Computed values

HSE06+D3 gives Ti16Os3Cu3Te2 in C2/m a cell volume V of 722.4 Å³ and a number of formula units Z of 2.
DFT (r2SCAN) gives Cd2STe in Pmc2_1, no. 26 a unit cell volume of 240.0 Å³ and a number of formula units Z of 2.
SevenNet-l3i5+D3(BJ) (machine-learned potential) predicts that CuAu-ordered AlGaN2 in P-4m2 has a volume of the conventional unit cell of 43.72 Å³ and a number of atoms in the cell of 4.
DFT (r2SCAN) predicts that Rb2CdSnO4 in I-4, no. 82 has a unit cell volume of 311.5 Å³ and a number of formula units Z of 2.
r2SCAN+rVV10 gives La2NiSb in Pnma, no. 62 a conventional cell volume (16 atoms) of 441.3 Å³.
DFT (r2SCAN) gives NaSbSe2 in Cc, no. 9 a volume of the conventional unit cell (Z = 4) of 453.0 Å³ and a volume per atom of 28.31 Å³.
optB88-vdW predicts that MnRh in Pm-3m, no. 221 has a unit cell volume of 27.66 Å³, a number of atoms in the cell of 2 and a volume per atom of 13.83 Å³.
SCAN+rVV10 gives KYbS2 in P6_3/mmc, no. 194 a unit cell volume (Z = 2) of 194.3 Å³.
EAM (force field) predicts that PtCu2 in P-3m1, no. 164 has a unit-cell volume of 37.33 Å³ and a number of atoms in the cell of 3.
MACE-MPA-0 (machine-learned potential) predicts that corundum-type In2O3 in R-3c, no. 167 has a unit cell volume (hexagonal axes) of 397.1 Å³ and a number of formula units Z of 6.
rev-vdW-DF2 predicts that NbMoS3Se in P3m1, no. 156 has a volume of the conventional unit cell (Z = 1) of 114.9 Å³ and a volume per atom of 19.14 Å³.
DFT (r2SCAN) gives Na2Pd4GeSb in Pmn2_1, no. 31 a unit-cell volume of 303.0 Å³ and a number of formula units Z of 2.
r2SCAN0 gives Ba16O15Cl in Im-3m a unit cell volume of 1382 Å³ and a number of formula units Z of 2.
DFT (r2SCAN) predicts that In8Bi7P in F-43m has a cell volume V of 2352 Å³ and a number of atoms in the cell of 64.
DFT (r2SCAN) gives Ta2Nb3VC3 in P3m1 a unit cell volume of 121.4 Å³ and a number of formula units Z of 1.
DFT (PBEsol) gives HfZrTi2Cr2Ru2 in P-4m2, no. 115 a unit-cell volume of 122.0 Å³ and a number of atoms in the cell of 8.
optB88-vdW predicts that SnSSe in P2_1/m, no. 11 has a unit cell volume (6 atoms) of 153.2 Å³ and a volume per atom of 25.54 Å³.
RPBE gives Ba2SrTi3O9 in P3m1, no. 156 a cell volume V (15 atoms) of 204.3 Å³ and a volume per atom of 13.62 Å³.
DFT (PBE) predicts that defect chalcopyrite CdIn2Se4 has a unit cell volume of 423.1 Å³ and a number of formula units Z of 2.
DFT (PBEsol) gives VW2 in Fmmm, no. 69 a unit cell volume (12 atoms) of 177.9 Å³.
r2SCAN+U gives AgCuVO4 in Pnma, no. 62 a unit-cell volume (Z = 4) of 334.9 Å³.
DFT (r2SCAN) gives YSc4Mg2 in Cmmm, no. 65 a volume of the conventional unit cell of 360.1 Å³, a number of formula units Z of 2 and a volume per atom of 25.72 Å³.
CHGNet 0.3.0+D3(BJ) (machine-learned potential) predicts that 19H-SiC has a unit cell volume of 389.9 Å³, a number of formula units Z of 19 and a volume per atom of 10.26 Å³.
SevenNet-l3i5+D3(BJ) (machine-learned potential) predicts that Ba2ZrHfO6 in P4/mmm, no. 123 has a unit cell volume (10 atoms) of 148.9 Å³.